First-principles data

## O6ReTc (Fm-3m, cubic)
r²SCAN results
σ_abs/V for a small spherical nanoparticle in water at λ = 400–700 nm: 13 μm²/μm³
σ_abs/V for a small spherical nanoparticle in water at λ = 700–1350 nm: 33 μm²/μm³